First-principles data

DFT (r2SCAN) predicts that Li₂CeF₆ in No. 162 has a volume per atom of 12 Å³ per atom.
r²SCAN+D3(BJ) predicts that a neutral vacant Te site (Va(Te)) (next to 2 Cd and 2 Hg) in CdHg₄Se₃Te₂ in No. 8 (30 atoms per supercell, pure elements as reference) (remark: doubtful: it includes the strain energy of another functional's geometry) has an E_f of 1.7 eV.
r²SCAN with HSE06 band edges gives a substitutional Sb impurity at the Ge site (Sb(Ge)) in Pb₃GeO₅ in No. 4 a (+/-) transition level above the valence band of 2.09 eV and a (+/-) transition level below the conduction band of 1.22 eV.
DFT (r2SCAN) predicts that BaCaPb in No. 62 has a Ba-projected mean phonon frequency of 66 cm-1, a Ca-projected mean phonon frequency of 145 cm-1 and a Pb-projected mean phonon frequency of 62 cm-1.
DFT (r2SCAN) predicts that LiSr2CuN2 in P42/mnm has a convex hull distance ΔE_hull of 0.0 meV/atom, an energy of cohesion of 3.72 eV atom⁻¹ and a theoretical density of 4.29 g cm⁻³.
DFT (r2SCAN) gives FrAuSn2 in Cmcm an unscreened intraband plasma energy of 2.93 eV, a lowest bare plasma energy over all polarisations of 0.69 eV, a lowest-energy plasmon of 8.48 eV, an onset of interband transitions of 0.32 eV, a solar absorptance αs (opaque) of 55 % and a T_vis of a 10 nm film of 31 %.
r²SCAN with HSE06's shift predicts that amorphous Ge34Si23Se43 (remark: a learned potential made the glass; this method failed a lab check: Tauc gap, between like materials) has a computed Eg (Tauc) of 1.082 eV.
r²SCAN+U and HSE06 predicts that AgMnPO4 in P-1 has a wavenumber of the most intense infrared band of 977 cm-1, an integrated molar absorption coefficient of the strongest IR band of 674 km/mol, a total IR intensity of 4380 km/mol and a highest longitudinal-optic (LO) polar mode frequency of 1146 cm-1.
DFT (r2SCAN) predicts that Mg₂Pt₃O₈ in No. 12 (calculated at 300 K) has a lattice heat conductivity of 29 W/(m K), an isotope-pure lattice thermal conductivity (LTC) of 30 W/(m K), a κL at 100 nm grain size of 13 W/(m K), a lattice thermal diffusivity of 11 mm²/s, a constant-volume volumetric heat capacity ρc_v of 2.58 MJ/(m³ K) and an anharmonic phonon linewidth as a percentage of phonon frequency (weighted by heat capacity) of 1.0.
r²SCAN+rVV10 predicts that Ag₂BaGeS₄(110)/NaRhO₂(101̄4) has a work of separation of 0.901 J/m^2, a smallest cross-interface atomic separation of 2.17 Å and an interface dipole potential step ΔV of 0.138 eV.
DFT (r2SCAN) predicts that Ba₈Cr₃N₈ in No. 12 has a convex hull distance ΔE_hull of 83 meV/atom, an energy of cohesion of 4.27 eV atom⁻¹ and a theoretical density of 5.23 g cm⁻³.
dielectric-dependent PBE0 gives the a-Al₀.₆Ga₀.₄O₁.₅/1L MoS₂ insulator-semiconductor interface (remark: a learned potential made the glass; this method failed its lab check) a computed insulator band gap of 6.086 eV.